C$_{24}$H$_{16}$Cu$_4$N$_{30}$ in P$\bar{1}$, triclinic by r2SCAN+rVV10 → energy above the ground-state hull 385 meV per atom, crystal binding energy relative to isolated atoms 4.92 eV atom⁻¹, density ρ 2.05 g/cm3
CsPuCl$_5$ in C2/c, monoclinic by r2SCAN+rVV10 → energy above the ground-state hull 59 meV per atom, crystal binding energy relative to isolated atoms 3.80 eV atom⁻¹, density ρ 4.15 g/cm3, ΔH$_f$ (incl. SOC) -2.239 eV atom⁻¹